* BiCuSe2 (P3m1, No. 156): GGA-PBE conventional cell volume (Z = 1) 113.0 Å³
* KLiZnTe2 (Cm): PET-OMat-S+D3(BJ) (machine-learned potential) cell volume 283.0 Å³, number of atoms in the cell 10
* Na3ScF6 (Fm-3m): r²SCAN volume of the unit cell 569.6 Å³, number of formula units Z 4
* Ga2Au2Sr (I4/mmm, No. 139): r²SCAN cell volume (Z = 2) 215.3 Å³
* HgNaAs (P6_3/mmc, No. 194): r2SCAN+rVV10 conventional cell volume (6 atoms) 144.8 Å³, volume per atom 24.13 Å³
* MnLi4SiO6 (C2, No. 5): r2SCAN+U unit cell volume (Z = 2) 189.1 Å³
* Cs2PNO6 (Pm, No. 6): SevenNet-0 (machine-learned potential) cell volume V (10 atoms) 234.4 Å³
* Ga2MgTe3Se (P1, No. 1): GGA-PBEsol conventional cell volume 208.8 Å³, number of formula units Z 1, volume per atom 29.82 Å³
* MnSnS2 (Pnma): r2SCAN+rVV10 unit cell volume (16 atoms) 371.8 Å³
* ordered GaSe0.5S0.5 (P-6m2, No. 187): PBE+D3(BJ) cell volume (8 atoms) 184.9 Å³, volume per atom 23.11 Å³
* Ga2Co2ZrLa (P-3m1, No. 164): r²SCAN conventional cell volume 111.9 Å³, number of formula units Z 1
* clinopyroxene CoCaSi2O6: r2SCAN+U volume of the conventional unit cell 445.2 Å³, number of formula units Z 4
* BAlP2 (P-4m2): GGA-PBE conventional cell volume (4 atoms) 64.06 Å³
* Y3C4I2 (C2, No. 5): rev-vdW-DF2 conventional cell volume 373.9 Å³, number of atoms in the cell 18, volume per atom 20.77 Å³
* Zr2SBr2 (P6_3/mmc, No. 194): r2SCAN+D4 unit cell volume 222.4 Å³, number of atoms in the cell 10
* La2SbS (Imma, No. 74): GGA-PBEsol unit cell volume 932.0 Å³, number of atoms in the cell 32
* beta-titanium: GFN1-xTB (tight binding) unit cell volume 35.44 Å³, number of atoms in the cell 2, volume per atom 17.72 Å³
* Sr2CdBiSb (Cmc21): PET-OMat-S (machine-learned potential) cell volume V 705.7 Å³, number of formula units Z 4
* SrGaSO2 (P4/mmm): PET-OMat-S (machine-learned potential) unit-cell volume 79.42 Å³, number of formula units Z 1
* MgGa2Se4 (magnesium gallium selenide) (P-3m1, No. 164): r2SCAN+rVV10 unit cell volume 168.1 Å³, number of formula units Z 1
* Co5CuS8 (F-43m, No. 216): GGA-PBEsol cell volume V 792.1 Å³, number of formula units Z 4, volume per atom 14.14 Å³
* Li2SnF6 (lithium hexafluorostannate) (P-31m, No. 162): optB86b-vdW volume of the conventional unit cell (9 atoms) 98.36 Å³, volume per atom 10.93 Å³
* ScBaTlBr6 (Pc, No. 7): r2SCAN+rVV10 conventional cell volume 578.5 Å³, number of atoms in the cell 18
* Al4BSbAs4 (Imm2): SevenNet-0 (machine-learned potential) unit cell volume (Z = 2) 445.4 Å³, volume per atom 22.27 Å³
* Nb3Hf2CN4 (Cm, No. 8): PET-OMat-S (machine-learned potential) volume of the conventional unit cell 230.0 Å³, number of atoms in the cell 20
* TeCl4 (tellurium(IV) chloride) (C2/c, No. 15): vdW-DF3-opt2 volume of the conventional unit cell (Z = 16) 2305 Å³
* NbRh (P4/mmm): DFT-LDA cell volume 30.01 Å³, number of atoms in the cell 2, volume per atom 15.00 Å³
* Ni3CoSi4 (Pm, No. 6): GFN1-xTB (tight binding) (remark: doubtful: it relaxed to a cell whose proportions differ from the given one's by over 8%) volume of the conventional unit cell (8 atoms) 106.3 Å³
* Sn8Be7PtAs16 (I-4, No. 82): r²SCAN cell volume (64 atoms) 1446 Å³
* ZrSiSe (zirconium silicon selenide) (P4/nmm, No. 129): GGA-PBEsol cell volume V 107.6 Å³, number of atoms in the cell 6, volume per atom 17.94 Å³
* Cu3V (Pm-3m, No. 221): GGA-PBEsol cell volume V 49.22 Å³, number of atoms in the cell 4, volume per atom 12.30 Å³
* CdIn2Te2O10 (P42/mnm): HSE06+D3 conventional cell volume 365.7 Å³, number of formula units Z 2, volume per atom 12.19 Å³